Simulation summary

formula & symmetry & case & theory & remark & result & measured \\
\hline
Co2UN2 & Pmmn & - & DFT-r2SCAN & the magnetic order is undecided & net magnetization 0.57 μ_B/atom & - \\
BaGeF$_6$ (01$\bar{1}$2) (R$\bar{3}$m)/MgV$_2$O$_6$ (001) (C2/m) & - & - & r2SCAN+rVV10 & - & work of separation W$_{sep}$ 0.585 J/m2; closest atomic contact across the interface 2.29 angstrom; interface dipole potential -0.688 eV & - \\
C$_{14}$H$_{14}$O$_3$S & P$\bar{1}$ & - & r2SCAN+rVV10 & - & E$_{hull}$ 191 meV atom⁻¹; E$_{coh}$ per atom 4.95 eV/atom; mass density 1.49 g/cm³ & - \\
Cu$_2$GaCrO$_4$ & P$\bar{3}$m1 & 600 K & r2SCAN+U & - & median mean free path of heat carriers 64 nm; median velocity of the phonons responsible for heat conduction 3.6 km/s; median relaxation time of heat-carrying phonons 13 ps & - \\
Ge$_x$Cd$_{1-x}$Se (x = 0.75) & Pnma & randomly mixed alloy & r2SCAN+rVV10 & The cell didn't keep the structure that is given, since its atoms moved up to 2.6 Å from their sites and it was strained by 11%, so its values are those of a distorted form & mixing energy 43.9 meV atom⁻¹; enthalpic interaction parameter 0.469 eV per shared site; mass density 5.46 g/cm³; volume expansion relative to Vegard's rule 0.1 % & - \\
La$_2$Au$_4$Al$_3$Sn & P$\bar{4}$m2 & - & DFT-r2SCAN & - & rigidity modulus 37.8 GPa; Young's modulus (Y) 100 GPa; Poisson's ratio ν 0.33; mass density 9.72 g/cm³; incompressibility K 98.1 GPa; A$_U$ 0.49 & - \\
Ag$_2$SnSe$_3$ & Imm2 & - & r2SCAN+rVV10 & - & mass density 5.78 g/cm³ & Ag2SnSe3 (cubic): density 7.05 g/cm³ (synthesized at 6.5 GPa and 1000 C, X-ray density) \\
monocalcium aluminate (CaAl$_2$O$_4$) & P2$_1$ & - & DFT-r2SCAN & without LO-TO splitting & highest Γ-point phonon frequency 895 cm⁻¹ & - \\
MnHf$_3$Se$_8$ & R$\bar{3}$m & - & r2SCAN+rVV10 & - & maximum ρλ over the transport axes 214 ×10⁻¹⁶ Ω m²; transport spin polarization P$_t$ 60 % & - \\
Hg$_2$HfCl$_5$ & P$\bar{1}$ & - & r2SCAN+rVV10 & - & σ$_{abs}$/V for a small spherical nanoparticle in water at λ = 400–700 nm 4.8 μm²/μm³; σ$_{abs}$/V for a small spherical nanoparticle in water at λ = 700–1350 nm 15 μm²/μm³ & - \\
Ag$_{10}$In$_3$ & P6$_3$/m & - & DFT-r2SCAN & - & occupation n_4d per Ag atom 9.8; occupied Ag 4d band center relative to the Fermi level -5.04 eV; occupation n_5s per In atom 1.4; occupied In 5s band center relative to the Fermi level -5.90 eV; occupation n_5p per In atom 2.6; occupied In 5p band center relative to the Fermi level -3.21 eV & - \\
C5H8AgBrN2 & C2/c & - & r2SCAN+rVV10 & - & B/G ratio 3.22; v$_l$ 2.70 km/s; transverse acoustic velocity 1.26 km/s; average acoustic velocity 1.42 km/s; θ$_D$ 191 K; κ$_{min}$ 0.59 W/m·K & - \\
Rb6MnInO6 & P-1 & - & r2SCAN+U & - & mean atomic volume 21.3 A^3/atom & - \\
SiAsSe & P$\bar{1}$ & - & r2SCAN+rVV10 & - & mass density 4.02 g/cm³; energy relative to competing phases 63 meV atom⁻¹; E$_{coh}$ per atom 3.78 eV/atom & - \\
Ba$_4$TiRuO$_8$ & Cmmm & - & DFT-r2SCAN & - & net magnetization 0.14 μ_B/atom & - \\
ZnNiO3 & R-3 & temperature: 600, bands: hse06, carriers: electrons, doping: 21 & strained cells' stresses (r2SCAN+U) & - & longitudinal (P-wave) modulus fed into AMSET 294 GPa & - \\
Ga4NbO8 & C2/m & - & DFT-r2SCAN & has imaginary modes & lowest phonon frequency ω$_{min}$ (imaginary shown as negative) -309 cm⁻¹; largest phonon frequency in the Brillouin zone 809 cm⁻¹; highest zone-center longitudinal optical phonon frequency 808 cm⁻¹ & - \\
BaNi$_2$Ir & R3m & - & DFT-r2SCAN & - & magnitude of m$_s$(Ni) with SOC 0.33 μ_B; magnitude of m$_s$(Ir) with SOC 0.29 μ_B; spin contribution to the total magnetic moment with SOC 0.84 μB per formula unit & - \\
ZnMnF$_4$ & C2/c & - & r2SCAN+U & - & bulk modulus K 68 GPa & - \\
BaYCo$_2$O$_5$ & P4/mmm & spin polarization neglected & PBEsol+SOC & - & density of states within about 0.2 eV of the Fermi energy 1.035 states/eV per atom & - \\
Rb$_4$KCe$_3$Se$_8$ & R$\bar{3}$m & - & r2SCAN+rVV10 & - & nearest-neighbour Ce–Se distance 2.89 angstrom; nearest-neighbour K–Se distance 3.15 angstrom; nearest-neighbour Rb–Se distance 3.31 angstrom & - \\
Na3CrF6 & P-31c & - & DFT-PBEsol & - & arithmetic mean of the Voigt and Reuss shear moduli 17.87 GPa; Young's modulus (Voigt–Reuss–Hill average) 46.56 GPa; single-crystal elastic constant C11 65.09 GPa; single-crystal elastic constant C12 31.38 GPa; single-crystal elastic constant C13 23.98 GPa; single-crystal elastic constant C33 65.55 GPa & - \\
Ta$_2$B (101) (I4/mcm)/BaMg$_2$Sb$_2$ (10$\bar{1}$1) (P$\bar{3}$m1) & - & - & r2SCAN+rVV10 & this method failed a lab check: work of separation & work of separation W$_{sep}$ 1.99 J/m2 & - \\
V3PtN & Pm-3m & - & DFT-r2SCAN & - & E$_{form}$ -0.93 eV/atom & - \\